Calculated properties

* iron nickel phosphide (Fe4NiP) [Cmcm]: DFT-r2SCAN cell volume 280.6 Å³, number of atoms in the cell 24, volume per atom 11.69 Å³
* Lu2RhIr intermetallic [Fm-3m]: DFT (LDA) unit cell volume (Z = 4) 281.4 Å³
* Mg2Al2Se3Te2 [P-3m1]: PBEsol+D3(BJ) conventional cell volume (9 atoms) 220.4 Å³, volume per atom 24.49 Å³
* aluminum gallium zinc oxide (AlGaZnO4) [Imma]: DFT-PBE cell volume V 289.7 Å³, number of formula units Z 4
* Si2GeO6 [C222]: PET-OMAD-S (machine-learned potential) unit cell volume (Z = 2) 264.0 Å³, volume per atom 14.66 Å³
* Fe2CoPd2Ni intermetallic [P4mm]: MACE-MPA-0 (machine-learned potential) conventional cell volume 78.33 Å³, number of atoms in the cell 6
* GeBi2Se4 [R-3m]: r2SCAN+rVV10 unit cell volume (hexagonal axes) 567.5 Å³, number of formula units Z 3, volume per atom 27.02 Å³
* In3Ga3Sn intermetallic [R-3]: DFT-r2SCAN volume of the conventional unit cell (hexagonal axes) 998.3 Å³, number of atoms in the cell 42
* Ta4Ru intermetallic [I4/m]: DFT-HSE06 volume of the unit cell 170.1 Å³, number of atoms in the cell 10
* ZnAl3 intermetallic [Cmmm]: SCAN+rVV10 unit cell volume (Z = 2) 123.9 Å³, volume per atom 15.48 Å³
* NbWB2 [Pmc21]: DFT-r2SCAN cell volume (Z = 2) 86.75 Å³
* Pd8Se [I4/mmm]: r2SCAN+rVV10 conventional cell volume 268.9 Å³, number of formula units Z 2